DFT results

When HfSeS (space group P3m1, trigonal) (absolute temperature 300 K) is calculated with r2SCAN+rVV10, the median mean free path of heat-carrying phonons is 72 nm, the median group velocity vg of the heat carriers is 2.8 km/s and the median lifetime of heat-carrying phonons is 24 ps. When GaS (space group R-3m, rhombohedral) (absolute temperature 600 K) is calculated with r2SCAN+rVV10, the median mean free path of heat-carrying phonons is 44 nm, the median group velocity vg of the heat carriers is 2.5 km/s and the median lifetime of heat-carrying phonons is 14 ps. We ran r2SCAN on KYO2 (space group R-3m, rhombohedral) (absolute temperature 600 K) and found that its median mean free path of heat-carrying phonons is 7.8 nm, its median group velocity vg of the heat carriers is 3.3 km/s and its median lifetime of heat-carrying phonons is 2.6 ps. We ran r2SCAN+U on BiFeSbO6 (space group P312, trigonal) (absolute temperature 300 K) and found that its median mean free path of heat-carrying phonons is 34 nm, its median group velocity vg of the heat carriers is 2.7 km/s and its median lifetime of heat-carrying phonons is 11 ps. We ran r2SCAN+rVV10 on In5P3S3 (space group Pmm2, orthorhombic) (absolute temperature 300 K) and found that its median mean free path of heat-carrying phonons is 57 nm, its median group velocity vg of the heat carriers is 1.8 km/s and its median lifetime of heat-carrying phonons is 31 ps. When CaF2 (space group Fm-3m, cubic) (absolute temperature 600 K) is calculated with r2SCAN, the median mean free path of heat-carrying phonons is 4.0 nm, the median group velocity vg of the heat carriers is 3.6 km/s and the median lifetime of heat-carrying phonons is 0.98 ps. We ran r2SCAN on La2SeSF2 (space group P4mm, tetragonal) (absolute temperature 300 K) and found that its median mean free path of heat-carrying phonons is 21 nm, its median group velocity vg of the heat carriers is 2.5 km/s and its median lifetime of heat-carrying phonons is 7.6 ps. When Cu2Sb-type MnAlGe (space group P4/nmm) (at 600 K) is calculated with r2SCAN, the median mean free path of heat-carrying phonons is 15 nm, the median group velocity vg of the heat carriers is 3.2 km/s and the median lifetime of heat-carrying phonons is 4.5 ps. We ran r2SCAN on CuRhSnS4 (space group Imma, orthorhombic) (absolute temperature 300 K) and found that its median mean free path of heat-carrying phonons is 100 nm, its median group velocity vg of the heat carriers is 2.7 km/s and its median lifetime of heat-carrying phonons is 35 ps. We ran r2SCAN+rVV10 on Ba2MgSe3 (space group Pnma) (at 600 K) and found that its median mean free path of heat-carrying phonons is 10 nm, its median group velocity vg of the heat carriers is 1.8 km/s and its median lifetime of heat-carrying phonons is 5.5 ps. We ran r2SCAN on Cu2PdO4 (space group P-1, triclinic) (absolute temperature 600 K) and found that its median mean free path of heat-carrying phonons is 21 nm, its median group velocity vg of the heat carriers is 3.0 km/s and its median lifetime of heat-carrying phonons is 5.9 ps. We ran r2SCAN+rVV10 on Cs2UO2Se2 (space group C2/m, monoclinic) (absolute temperature 300 K) and found that its median mean free path of heat-carrying phonons is 14 nm, its median group velocity vg of the heat carriers is 1.4 km/s and its median lifetime of heat-carrying phonons is 9.3 ps. When MnBO3 (space group C2/c, monoclinic) (absolute temperature 600 K) is calculated with r2SCAN+U, the median mean free path of heat-carrying phonons is 8.9 nm, the median group velocity vg of the heat carriers is 4.0 km/s and the median lifetime of heat-carrying phonons is 2.2 ps. We ran r2SCAN on Ti2Fe3Sb2 (space group R3m) (at 600 K) and found that its median mean free path of heat-carrying phonons is 18 nm, its median group velocity vg of the heat carriers is 2.9 km/s and its median lifetime of heat-carrying phonons is 5.9 ps. When MgCdTe2 (space group I-42d, tetragonal) (absolute temperature 300 K) is calculated with r2SCAN+rVV10, the median mean free path of heat-carrying phonons is 190 nm, the median group velocity vg of the heat carriers is 1.7 km/s and the median lifetime of heat-carrying phonons is 99 ps. We ran r2SCAN+U on FeV2O6 (space group C2/m, monoclinic) (absolute temperature 600 K) and found that its median mean free path of heat-carrying phonons is 2.1 nm, its median group velocity vg of the heat carriers is 3.3 km/s and its median lifetime of heat-carrying phonons is 0.73 ps. We ran r2SCAN on Si(SeO3)2 (space group P21/c, monoclinic) (absolute temperature 300 K) and found that its median mean free path of heat-carrying phonons is 64 nm, its median group velocity vg of the heat carriers is 3.1 km/s and its median lifetime of heat-carrying phonons is 18 ps. We ran r2SCAN on CaMg3O4 (space group Cmmm, orthorhombic) (absolute temperature 300 K) and found that its median mean free path of heat-carrying phonons is 29 nm, its median group velocity vg of the heat carriers is 5.2 km/s and its median lifetime of heat-carrying phonons is 4.7 ps. When Ba2SrFe2O6 (space group I4/mmm, tetragonal) (absolute temperature 300 K) is calculated with r2SCAN+U, the median mean free path of heat-carrying phonons is 40 nm, the median group velocity vg of the heat carriers is 2.8 km/s and the median lifetime of heat-carrying phonons is 12 ps. When Pt2SeS3 (space group C2/m) (at 300 K) is calculated with r2SCAN+rVV10, the median mean free path of heat-carrying phonons is 220 nm, the median group velocity vg of the heat carriers is 2.8 km/s and the median lifetime of heat-carrying phonons is 65 ps. We ran r2SCAN on clinopyroxene MgGeO3 (space group C2/c, monoclinic) (absolute temperature 300 K) and found that its median mean free path of heat-carrying phonons is 75 nm, its median group velocity vg of the heat carriers is 3.9 km/s and its median lifetime of heat-carrying phonons is 16 ps. We ran r2SCAN on La2MgPtO6 (space group P21/c, monoclinic) (absolute temperature 300 K) and found that its median mean free path of heat-carrying phonons is 58 nm, its median group velocity vg of the heat carriers is 2.9 km/s and its median lifetime of heat-carrying phonons is 16 ps. We ran r2SCAN+U on Ni2CrTi3(PO4)6 (space group R3) (at 600 K) and found that its median mean free path of heat-carrying phonons is 21 nm, its median group velocity vg of the heat carriers is 4.0 km/s and its median lifetime of heat-carrying phonons is 3.5 ps. When mullite-type NdMn2O5 (absolute temperature 600 K) is calculated with r2SCAN+U, the median mean free path of heat-carrying phonons is 48 nm, the median group velocity vg of the heat carriers is 3.4 km/s and the median lifetime of heat-carrying phonons is 11 ps. We ran r2SCAN on Ca2BiNbO6 (space group Cmc21) (at 300 K) and found that its median mean free path of heat-carrying phonons is 6.8 nm, its median group velocity vg of the heat carriers is 2.2 km/s and its median lifetime of heat-carrying phonons is 2.8 ps. We ran r2SCAN+rVV10 on SrIn2P2 (space group P63/mmc, hexagonal) (absolute temperature 300 K) and found that its median mean free path of heat-carrying phonons is 68 nm, its median group velocity vg of the heat carriers is 2.4 km/s and its median lifetime of heat-carrying phonons is 34 ps. We ran r2SCAN on BeSiAsP (space group Cc, monoclinic) (absolute temperature 600 K) and found that its median mean free path of heat-carrying phonons is 220 nm, its median group velocity vg of the heat carriers is 3.8 km/s and its median lifetime of heat-carrying phonons is 52 ps. When KTbGeS4 (space group P21, monoclinic) (absolute temperature 300 K) is calculated with r2SCAN+rVV10, the median mean free path of heat-carrying phonons is 19 nm, the median group velocity vg of the heat carriers is 2.1 km/s and the median lifetime of heat-carrying phonons is 8.1 ps. When AgNi2TeO6 (space group P1) (at 300 K) is calculated with r2SCAN+U, the median mean free path of heat-carrying phonons is 44 nm, the median group velocity vg of the heat carriers is 3.0 km/s and the median lifetime of heat-carrying phonons is 12 ps. We ran r2SCAN+rVV10 on YBiOS2 (space group P4/nmm) (at 600 K) and found that its median mean free path of heat-carrying phonons is 4.2 nm, its median group velocity vg of the heat carriers is 2.6 km/s and its median lifetime of heat-carrying phonons is 1.8 ps. When ScOI (space group C2/m, monoclinic) (absolute temperature 300 K) is calculated with r2SCAN+rVV10, the median mean free path of heat-carrying phonons is 11 nm, the median group velocity vg of the heat carriers is 2.2 km/s and the median lifetime of heat-carrying phonons is 5.9 ps. When Cs2Li3GaO4 (space group Ibam, orthorhombic) (absolute temperature 300 K) is calculated with r2SCAN, the median mean free path of heat-carrying phonons is 6.5 nm, the median group velocity vg of the heat carriers is 2.3 km/s and the median lifetime of heat-carrying phonons is 2.5 ps.